Calculations on monoclinic Fr5KBr6 [C2/m] with r2SCAN+rVV10 yield a n(K 3p) per atom summed over filled states of 6.0, a mean energy of the filled potassium 3p states measured from the valence band edge of -11.63 eV, a n(Br 4p) per atom summed over filled states of 5.8 and a mean energy of the filled bromine 4p states measured from the valence band edge of -0.35 eV.

With PBEsol, we obtain for hexagonal Tb2Ni6InAl9 [P6/mmm] a phonon contribution to the resistivity at T = 300 K along the best-conducting axis of 7.54 μΩ-cm, an electrical resistivity anisotropy ratio (max/min) of 2.95, a resistivity due to phonon scattering at 77 K, calculated with Ziman's formula of 1.76 μΩ-cm, a relative temperature coefficient of the electron-phonon resistivity, d(ln ρ)/dT, at 300 K of 0.381 % per K, a Drude relaxation time at 300 K of 20.5 fs and an unscreened plasma energy ħω_p calculated with the PBEsol functional of 4.21 eV.